Task: estimate the DFT-r2SCAN result for WC-type NbN in P-6m2.
Answer: field gradient Vzz (Nb) 0.33 ×10²¹ V/m², field gradient's asymmetry (Nb) 0.00, quadrupole coupling size (Nb) 2.54 MHz, highest NQR line (Nb) 0.423 MHz, field gradient Vzz (N) -0.22 ×10²¹ V/m² and field gradient's asymmetry (N) 0.00

Task: estimate the DFT-r2SCAN result for GdSc3B4O12 in R32.
Answer: volume 10.9 Å³ per atom

Q: What does DFT-r2SCAN give for pyrite-type NiAs2 in Pa-3?
A: The interband ε2 (3 eV) is 30 and the interband ε2 (5 eV) is 9.2.

Q: What does DFT-r2SCAN give for Sc5Y in Cm?
A: The volume is 26.4 Å³ per atom.

Q: What does rVV10 give for an atomically thin sheet of In2SiS3 in P-1 (1 layer thick)?
A: The cleavage energy is 0.42 J/m².

Q: What does DFT-HSE06 give for wurtzite CdSe in P6_3mc (remark: without LO-TO splitting)?
A: The highest zone-center phonon frequency is 183 cm⁻¹.

Q: What does DFT-r2SCAN give for Mn6GeSi in P4/mmm?
A: The net magnetic moment is 0.03 μB per atom.

Q: What does rev-vdW-DF2 give for Janus SnSSe in P3m1 (+1% uniaxial strain along [11-20])?
A: The energy relative to the unstrained cell is 0.722 meV/atom and the uniaxial stress, positive in tension is 0.928 GPa.

Q: What does DFT-r2SCAN give for PdMgNa2H6 in P4/mmm?
A: The field gradient Vzz (Na) is 0.24 ×10²¹ V/m², the field gradient's asymmetry (Na) is 0.00, the quadrupole coupling size (Na) is 0.600 MHz, the highest NQR line (Na) is 0.300 MHz, the field gradient Vzz (Mg) is 1.66 ×10²¹ V/m² and the field gradient's asymmetry (Mg) is 0.00.

Task: estimate the r2SCAN+rVV10 result for Ag2GeSiSe4 in Pmn2_1.
Answer: field gradient Vzz (Si) 1.34 ×10²¹ V/m² and field gradient's asymmetry (Si) 0.83

Task: estimate the r2SCAN shifted to the HSE06 gap result for MgCuLi2F6 in P1.
Answer: onset of direct absorption at 1 per μm 4.89 eV, calculated onset above band gap 0.03 eV, onset of direct absorption at 10 per μm 7.78 eV, direct absorption at 589 nm 0.00 per μm and efficiency of an ideal solar cell 0.5 μm thick by direct absorption 0.0 %

Q: What does DFT-r2SCAN give for CoFe6Mn in R-3m?
A: The interband ε2 (3 eV) is 16 and the interband ε2 (5 eV) is 6.5.